According to r2SCAN, trigonal SnTiZrC in P-3m1 has a plasma frequency of 4.03 eV, a rms Fermi velocity of 4.91 ×10⁵ m/s, a resistivity times mean free path of 17.5 ×10⁻¹⁶ Ω m², a lowest plasma frequency of 2.11 eV, a highest plasma frequency of 4.70 eV and a resistivity times mean free path along best axis of 13.0 ×10⁻¹⁶ Ω m². At the r2SCAN level, orthorhombic Sn<sub>5</sub>InLa<sub>2</sub> in Pbam shows a plasma frequency of 5.12 eV, a rms Fermi velocity of 7.52 ×10⁵ m/s, a resistivity times mean free path of 15.3 ×10⁻¹⁶ Ω m², a lowest plasma frequency of 5.08 eV, a highest plasma frequency of 5.17 eV and a resistivity times mean free path along best axis of 15.1 ×10⁻¹⁶ Ω m². According to r2SCAN, orthorhombic Cu<sub>3</sub>Zr in Pmmn has a plasma frequency of 4.14 eV, a rms Fermi velocity of 4.00 ×10⁵ m/s, a resistivity times mean free path of 12.1 ×10⁻¹⁶ Ω m², a lowest plasma frequency of 3.42 eV, a highest plasma frequency of 4.87 eV and a resistivity times mean free path along best axis of 8.78 ×10⁻¹⁶ Ω m². At the r2SCAN level, tetragonal Zr<sub>2</sub>MgScN in P4/mmm shows a plasma frequency of 3.76 eV, a rms Fermi velocity of 4.76 ×10⁵ m/s, a resistivity times mean free path of 16.7 ×10⁻¹⁶ Ω m², a lowest plasma frequency of 3.71 eV, a highest plasma frequency of 3.84 eV and a resistivity times mean free path along best axis of 15.9 ×10⁻¹⁶ Ω m². At the r2SCAN level, orthorhombic Al<sub>4</sub>RhBa in Pmma shows a plasma frequency of 3.43 eV, a rms Fermi velocity of 5.54 ×10⁵ m/s, a resistivity times mean free path of 24.4 ×10⁻¹⁶ Ω m², a lowest plasma frequency of 2.93 eV, a highest plasma frequency of 4.05 eV and a resistivity times mean free path along best axis of 18.8 ×10⁻¹⁶ Ω m². According to r²SCAN+rVV10, La4NiBi2 in I4/mmm has a plasma frequency of 2.15 eV, a rms Fermi velocity of 2.60 ×10⁵ m/s, a resistivity times mean free path of 30.3 ×10⁻¹⁶ Ω m², a lowest plasma frequency of 2.01 eV, a highest plasma frequency of 2.22 eV and a resistivity times mean free path along best axis of 29.1 ×10⁻¹⁶ Ω m². According to r2SCAN, W2RhIr in Pmm2 has a plasma frequency of 6.49 eV, a rms Fermi velocity of 6.09 ×10⁵ m/s, a resistivity times mean free path of 7.51 ×10⁻¹⁶ Ω m², a lowest plasma frequency of 6.12 eV, a highest plasma frequency of 7.09 eV and a resistivity times mean free path along best axis of 6.28 ×10⁻¹⁶ Ω m². According to r2SCAN, Pt8Al2Ge in C2/m has a plasma frequency of 3.59 eV, a rms Fermi velocity of 4.56 ×10⁵ m/s, a resistivity times mean free path of 19.0 ×10⁻¹⁶ Ω m², a lowest plasma frequency of 2.92 eV, a highest plasma frequency of 3.89 eV and a resistivity times mean free path along best axis of 16.0 ×10⁻¹⁶ Ω m².